Calculated properties

formula	space group	theory	result
RbAgCu2Cl4	I222	r2SCAN+rVV10	zz component of the Rb electric-field-gradient tensor in its principal axis system 1.62 ×10²¹ V/m²; Rb quadrupolar asymmetry parameter η_Q 0.19; size of the Rb NMR quadrupolar coupling C_Q 5.24 MHz; Rb NQR frequency ν_NQR (highest line) 2.64 MHz; zz component of the Ag electric-field-gradient tensor in its principal axis system -2.82 ×10²¹ V/m²; Ag quadrupolar asymmetry parameter η_Q 0.39
CaY3Cu4	R-3m	DFT-r2SCAN	zz component of the Ca electric-field-gradient tensor in its principal axis system -0.02 ×10²¹ V/m²
Ga3Sn	I4/mmm	DFT-r2SCAN	zz component of the Sn electric-field-gradient tensor in its principal axis system 7.83 ×10²¹ V/m²; Sn quadrupolar asymmetry parameter η_Q 0.00
Ta3C	Pmmn	DFT-r2SCAN	zz component of the C electric-field-gradient tensor in its principal axis system 1.64 ×10²¹ V/m²; C quadrupolar asymmetry parameter η_Q 0.58
Y5Ta2C7	Cmmm	DFT-r2SCAN	zz component of the Ta electric-field-gradient tensor in its principal axis system -43.2 ×10²¹ V/m²; size of the Ta NMR quadrupolar coupling C_Q 3312 MHz; Ta NQR frequency ν_NQR (highest line) 708 MHz
C2H2KN5O2	P2_1/c	r2SCAN+rVV10	zz component of the K electric-field-gradient tensor in its principal axis system -1.11 ×10²¹ V/m²; K quadrupolar asymmetry parameter η_Q 0.33; size of the K NMR quadrupolar coupling C_Q 1.62 MHz; K NQR frequency ν_NQR (highest line) 0.826 MHz
LaCo2Si	Cmcm	DFT-r2SCAN	zz component of the La electric-field-gradient tensor in its principal axis system 3.58 ×10²¹ V/m²; La quadrupolar asymmetry parameter η_Q 0.93; size of the La NMR quadrupolar coupling C_Q 17.8 MHz; La NQR frequency ν_NQR (highest line) 3.47 MHz; zz component of the Si electric-field-gradient tensor in its principal axis system 0.66 ×10²¹ V/m²; Si quadrupolar asymmetry parameter η_Q 0.11
RhPdB	Fdd2	DFT-r2SCAN	zz component of the Rh electric-field-gradient tensor in its principal axis system -2.68 ×10²¹ V/m²; Rh quadrupolar asymmetry parameter η_Q 1; zz component of the Pd electric-field-gradient tensor in its principal axis system -1.01 ×10²¹ V/m²; Pd quadrupolar asymmetry parameter η_Q 0.49; size of the Pd NMR quadrupolar coupling C_Q 16.1 MHz; Pd NQR frequency ν_NQR (highest line) 4.63 MHz
Ba3In2Sb4	C2/c	r2SCAN+rVV10	zz component of the In electric-field-gradient tensor in its principal axis system -1.95 ×10²¹ V/m²; In quadrupolar asymmetry parameter η_Q 0.94; size of the In NMR quadrupolar coupling C_Q 36.5 MHz; In NQR frequency ν_NQR (highest line) 5.62 MHz
NiSbAs	Pmn2_1	DFT-r2SCAN	zz component of the Ni electric-field-gradient tensor in its principal axis system 0.64 ×10²¹ V/m²; Ni quadrupolar asymmetry parameter η_Q 0.15; size of the Ni NMR quadrupolar coupling C_Q 2.52 MHz; Ni NQR frequency ν_NQR (highest line) 1.26 MHz; zz component of the Sb electric-field-gradient tensor in its principal axis system 8.06 ×10²¹ V/m²; Sb quadrupolar asymmetry parameter η_Q 0.65
LaUS3	Pnma	DFT-r2SCAN	zz component of the La electric-field-gradient tensor in its principal axis system -8.97 ×10²¹ V/m²; La quadrupolar asymmetry parameter η_Q 0.13; size of the La NMR quadrupolar coupling C_Q 44.7 MHz; La NQR frequency ν_NQR (highest line) 9.56 MHz
AgMgBr3	P-31m	r2SCAN+rVV10	zz component of the Br electric-field-gradient tensor in its principal axis system -11.7 ×10²¹ V/m²; Br quadrupolar asymmetry parameter η_Q 0.91; size of the Br NMR quadrupolar coupling C_Q 87.2 MHz; Br NQR frequency ν_NQR (highest line) 49.3 MHz
AuBiAs	P3m1	DFT-r2SCAN	zz component of the Bi electric-field-gradient tensor in its principal axis system 10.3 ×10²¹ V/m²; Bi quadrupolar asymmetry parameter η_Q 0.00; size of the Bi NMR quadrupolar coupling C_Q 105 MHz; Bi NQR frequency ν_NQR (highest line) 17.4 MHz; zz component of the As electric-field-gradient tensor in its principal axis system 2.61 ×10²¹ V/m²; As quadrupolar asymmetry parameter η_Q 0.00
CsYSn2Cl8	P-1	r2SCAN+rVV10	zz component of the Cs electric-field-gradient tensor in its principal axis system -10.0 ×10²¹ V/m²; Cs quadrupolar asymmetry parameter η_Q 0.81; size of the Cs NMR quadrupolar coupling C_Q 0.832 MHz; Cs NQR frequency ν_NQR (highest line) 0.166 MHz; zz component of the Y electric-field-gradient tensor in its principal axis system 4.16 ×10²¹ V/m²; Y quadrupolar asymmetry parameter η_Q 0.89
Ni2Ge	P4/nmm	DFT-r2SCAN	zz component of the Ge electric-field-gradient tensor in its principal axis system -5.48 ×10²¹ V/m²; Ge quadrupolar asymmetry parameter η_Q 0.00; size of the Ge NMR quadrupolar coupling C_Q 26.0 MHz; Ge NQR frequency ν_NQR (highest line) 4.33 MHz
CoZr2S4	Cm	DFT-r2SCAN	zz component of the Co electric-field-gradient tensor in its principal axis system 4.75 ×10²¹ V/m²; Co quadrupolar asymmetry parameter η_Q 0.67; size of the Co NMR quadrupolar coupling C_Q 48.2 MHz; Co NQR frequency ν_NQR (highest line) 9.84 MHz
La3RhAg	P-1	DFT-r2SCAN	zz component of the Rh electric-field-gradient tensor in its principal axis system 12.2 ×10²¹ V/m²; Rh quadrupolar asymmetry parameter η_Q 0.93; zz component of the Ag electric-field-gradient tensor in its principal axis system 3.84 ×10²¹ V/m²; Ag quadrupolar asymmetry parameter η_Q 0.67
TlY(SeO4)2	C2/m	DFT-r2SCAN	zz component of the Tl electric-field-gradient tensor in its principal axis system -5.56 ×10²¹ V/m²; Tl quadrupolar asymmetry parameter η_Q 0.03; zz component of the Y electric-field-gradient tensor in its principal axis system -2.99 ×10²¹ V/m²; Y quadrupolar asymmetry parameter η_Q 0.47; zz component of the Se electric-field-gradient tensor in its principal axis system -5.99 ×10²¹ V/m²; Se quadrupolar asymmetry parameter η_Q 0.19
Pt2CuSn	Pmmn	DFT-r2SCAN	zz component of the Cu electric-field-gradient tensor in its principal axis system 1.50 ×10²¹ V/m²; Cu quadrupolar asymmetry parameter η_Q 0.32; size of the Cu NMR quadrupolar coupling C_Q 8.00 MHz; Cu NQR frequency ν_NQR (highest line) 4.07 MHz; zz component of the Sn electric-field-gradient tensor in its principal axis system 2.97 ×10²¹ V/m²; Sn quadrupolar asymmetry parameter η_Q 0.78
Ti6FeSn2	P-62m	DFT-r2SCAN	zz component of the Fe electric-field-gradient tensor in its principal axis system 8.95 ×10²¹ V/m²; Fe quadrupolar asymmetry parameter η_Q 0.04; zz component of the Sn electric-field-gradient tensor in its principal axis system 19.2 ×10²¹ V/m²; Sn quadrupolar asymmetry parameter η_Q 0.01
Cu3TeS2	C2/m	DFT-r2SCAN	zz component of the Te electric-field-gradient tensor in its principal axis system 54.8 ×10²¹ V/m²; Te quadrupolar asymmetry parameter η_Q 0.15
Zr5P2Se4	R-3m	r2SCAN+rVV10	zz component of the P electric-field-gradient tensor in its principal axis system 0.04 ×10²¹ V/m²
LiAgThTe3	Cmcm	r2SCAN+rVV10	zz component of the Th electric-field-gradient tensor in its principal axis system 8.70 ×10²¹ V/m²; Th quadrupolar asymmetry parameter η_Q 0.24; size of the Th NMR quadrupolar coupling C_Q 654 MHz; Th NQR frequency ν_NQR (highest line) 194 MHz
SnV(PO4)2	P2_1/m	r2SCAN+U	zz component of the Sn electric-field-gradient tensor in its principal axis system -7.20 ×10²¹ V/m²; Sn quadrupolar asymmetry parameter η_Q 0.93; zz component of the V electric-field-gradient tensor in its principal axis system -4.73 ×10²¹ V/m²; V quadrupolar asymmetry parameter η_Q 0.12; size of the V NMR quadrupolar coupling C_Q 5.95 MHz; V NQR frequency ν_NQR (highest line) 1.27 MHz